{"formula": "beta-trisilicon tetranitride", "xc": "PBEsol", "volume of the conventional unit cell (Z = 2) [Å³]": 146.5}
{"formula": "BeLiSb", "sg": "P6_3mc", "xc": "PBEsol", "volume of the unit cell [Å³]": 98.88, "number of atoms in the cell": 6}